Within PBEsol, AlB4N5 (space group I-4) is found to have a lowest optical phonon at the zone centre (negative if imaginary) of 450.9 cm⁻¹, a mean electronic relative permittivity of 4.737, a mean lattice thermal conductivity at 300 K of 184.0 W/(m K), a lattice thermal conductivity across the c axis at 300 K of 184.3 W/(m K), a lattice thermal conductivity along the c axis at 300 K of 183.6 W/(m K) and a mean lattice thermal conductivity at 300 K with a single isotope of each element of 198.8 W/(m K).

Within MACE-MPA-0 (machine-learned potential), Ba2SrMn2O8 (space group R-3m) is found to have a lowest optical phonon at the zone centre (negative if imaginary) of -85.44 cm⁻¹.

ScZr3Ga2 (space group P-4m2) was studied in MACE-MPA-0 (machine-learned potential), where its lowest optical phonon at the zone centre (negative if imaginary) equals 68.93 cm⁻¹.

Within HSE03, YTiN2 (space group R-3m) is found to have a lowest optical phonon at the zone centre (negative if imaginary) of 173.6 cm⁻¹.

In2GaAlP4 (space group P3m1) (at 8 GPa) was studied in PBEsol+SOC, where its lowest optical phonon at the zone centre (negative if imaginary) equals 34.86 cm⁻¹.

Within LDA, HfS (space group I41md) (-3% biaxial strain in the (001) plane) is found to have a lowest optical phonon at the zone centre (negative if imaginary) of 133.0 cm⁻¹.

CdPb3Se3Te (space group R3m) was studied in r²SCAN, where its lowest optical phonon at the zone centre (negative if imaginary) equals 35.34 cm⁻¹.

Within PBEsol, Pt5Pd (space group Cmmm) (+3% shear strain between [001] and [100]) is found to have a lowest optical phonon at the zone centre (negative if imaginary) of 105.8 cm⁻¹.

Within PET-OMat-S (machine-learned potential), WPtCu (space group P4/nmm) is found to have a lowest optical phonon at the zone centre (negative if imaginary) of 44.66 cm⁻¹.

Within PBEsol, MgCd2ZnO4 (space group R3m) is found to have a lowest optical phonon at the zone centre (negative if imaginary) of 30.88 cm⁻¹.

Within PET-OMat-S (machine-learned potential), CaAuZn2Ge (space group I4mm) is found to have a lowest optical phonon at the zone centre (negative if imaginary) of 70.66 cm⁻¹.

LiCa2NSe (space group P4/mmm) was studied in PBEsol, where its lowest optical phonon at the zone centre (negative if imaginary) equals 107.3 cm⁻¹.

Sc2CdO4 (space group R3m) (on the lattice of Sc2ZnO4) was studied in PBEsol, where its lowest optical phonon at the zone centre (negative if imaginary) equals 27.79 cm⁻¹, its mean electronic relative permittivity equals 4.774, its long-wavelength refractive index (mean over directions) equals 2.185 and its birefringence (extraordinary less ordinary index) equals 0.017.

CdMnP (space group P4/nmm) was studied in r²SCAN, where its lowest optical phonon at the zone centre (negative if imaginary) equals 68.68 cm⁻¹.

Within PBEsol, Na2LaScSeS3 (space group Pm) (+1% biaxial strain in the (010) plane) is found to have a lowest optical phonon at the zone centre (negative if imaginary) of 62.79 cm⁻¹, a mean electronic relative permittivity of 6.011 and a long-wavelength refractive index (mean over directions) of 2.452.

Within PBEsol+SOC, hafnon (HfSiO4) (+1.5% uniaxial strain along [001]) is found to have a lowest optical phonon at the zone centre (negative if imaginary) of 139.6 cm⁻¹.

Within PBEsol, Rb3TaSe2Po2 (space group Fmm2) is found to have a lowest optical phonon at the zone centre (negative if imaginary) of 32.67 cm⁻¹, a mean electronic relative permittivity of 4.865 and a long-wavelength refractive index (mean over directions) of 2.206.

Within CHGNet 0.3.0 (machine-learned potential), NbPt2 (space group Immm) (+3% uniaxial strain along [010]) is found to have a lowest optical phonon at the zone centre (negative if imaginary) of 23.24 cm⁻¹.

LaCoNiP2 (space group I-4m2) (+2% biaxial strain in the (001) plane) was studied in r²SCAN, where its lowest optical phonon at the zone centre (negative if imaginary) equals 114.8 cm⁻¹.

Within SOGGA, KAu2PSe4 (space group I222) (at 1.5 GPa) is found to have a lowest optical phonon at the zone centre (negative if imaginary) of -28.27 cm⁻¹.

MgCu2GeSe4 (space group I-42m) was studied in PET-OMat-S (machine-learned potential), where its lowest optical phonon at the zone centre (negative if imaginary) equals 58.06 cm⁻¹.

Within PET-MAD-S 1.6 (machine-learned potential), InGa5ScN7 (space group R3m) is found to have a lowest optical phonon at the zone centre (negative if imaginary) of 47.79 cm⁻¹.

Cd2Hg5Te7 (space group R3m) was studied in PBEsol, where its lowest optical phonon at the zone centre (negative if imaginary) equals 13.54 cm⁻¹, its mean lattice thermal conductivity at 300 K equals 1.648 W/(m K), its lattice thermal conductivity across the c axis at 300 K equals 1.700 W/(m K), its lattice thermal conductivity along the c axis at 300 K equals 1.545 W/(m K) and its mean lattice thermal conductivity at 300 K with a single isotope of each element equals 1.657 W/(m K).

Within MACE-MPA-0 (machine-learned potential), Cs2LiCrH6 (space group P-3m1) is found to have a lowest optical phonon at the zone centre (negative if imaginary) of 48.03 cm⁻¹.

ordered In0.5Ga0.5N (space group R3m) was studied in r²SCAN, where its lowest optical phonon at the zone centre (negative if imaginary) equals 64.07 cm⁻¹.

Within HSE06, Sc4RuCo (space group I422) is found to have a lowest optical phonon at the zone centre (negative if imaginary) of 95.33 cm⁻¹.

VF5 (space group P4/n) (at 6 GPa) was studied in HSE06+D3, where its lowest optical phonon at the zone centre (negative if imaginary) equals 108.8 cm⁻¹.

Within EAM (force field), AgAl6 (space group C2/m) is found to have a lowest optical phonon at the zone centre (negative if imaginary) of 82.41 cm⁻¹.

InGa2AlSb4 (space group I-4) was studied in PBEsol, where its lowest optical phonon at the zone centre (negative if imaginary) equals 47.94 cm⁻¹.

Within r²SCAN, HfTiCu (space group P4/nmm) is found to have a lowest optical phonon at the zone centre (negative if imaginary) of 75.48 cm⁻¹.

Rb2KTlI4 (space group P2/m) (+2.4% uniaxial strain along [100]) was studied in r²SCAN, where its lowest optical phonon at the zone centre (negative if imaginary) equals 23.67 cm⁻¹, its mean electronic relative permittivity equals 3.114 and its long-wavelength refractive index (mean over directions) equals 1.764.

Within HSEsol, NbRuRhCu (space group Pmmm) is found to have a lowest optical phonon at the zone centre (negative if imaginary) of 133.0 cm⁻¹.